Simulation summary

compound; symmetry; theory; result
SeTe₂Zn₃; P3m1, trigonal; PET-OMAD-S (machine-learned potential); "unit-cell volume 156.7 Å³; number of formula units Z 1"
strontium hexafluorosilicate; I4/m, tetragonal; r2SCAN0; unit cell volume (Z = 2) 261.8 Å³
O₄SrTa₂; Pmmn, orthorhombic; r2SCAN; "unit cell volume 373.2 Å³; number of formula units Z 4"
cobalt oxyhydroxide; P6₃mc, hexagonal; r2SCAN+rVV10; "cell volume 60.88 Å³; number of atoms in the cell 8"
Li₂MnS₄Sn; Pc, monoclinic; r2SCAN; unit-cell volume (Z = 2) 353.8 Å³
CsCuO2; Cmcm; PBEsol; unit cell volume (16 atoms) 342.9 Å³
CsI; Fm-3m; PBEsol; "volume of the unit cell 445.2 Å³; number of atoms in the cell 8"
AlNiPt; Pnma, orthorhombic; PBEsol; "unit cell volume 155.4 Å³; number of formula units Z 4"
GaNSc₃; Pm3̄m, cubic; PBE; "unit cell volume 84.35 Å³; number of formula units Z 1"
Ga3AsSb2; P3m1; PBEsol; "volume of the unit cell 159.6 Å³; number of formula units Z 1"
AlAsGa₂P₂; P3̄m1, trigonal; PBEsol; conventional cell volume (6 atoms) 102.3 Å³
Ca₂Hf₃O₈; C2/m, monoclinic; MACE-MPA-0 (machine-learned potential); volume of the conventional unit cell (26 atoms) 373.8 Å³